Computed values

In2(TeO3)3 (space group Pnma) by DFT (r2SCAN) => high-frequency dielectric constant 4.45, ionic permittivity 11.0, n 2.11, optical anisotropy Δn 0.124, reflectance in the transparent region below the gap 0.127, high-frequency polarizability α$_∞$ 26.2 Å³ per formula unit
SbBO$_3$ (space group Cc) by r2SCAN and r2SCAN+rVV10 => high-frequency dielectric constant 3.58, ionic permittivity 4.12, n 1.89, optical anisotropy Δn 0.148, reflectance in the transparent region below the gap 0.095, high-frequency polarizability α$_∞$ 7.56 Å³ per formula unit
Y$_2$MnTe$_4$ (space group Fd-3m) by r2SCAN+rVV10 and PBEsol+U => high-frequency dielectric constant 8.73, ionic permittivity 6.06, n 2.96, optical anisotropy Δn 0.000, reflectance in the transparent region below the gap 0.244, high-frequency polarizability α$_∞$ 40.9 Å³ per formula unit
LiAg$_3$O$_2$ (space group Ibam) by DFT (r2SCAN) => high-frequency dielectric constant 6.87, ionic permittivity 2.71, n 2.62, optical anisotropy Δn 0.116, reflectance in the transparent region below the gap 0.200, high-frequency polarizability α$_∞$ 13.3 Å³ per formula unit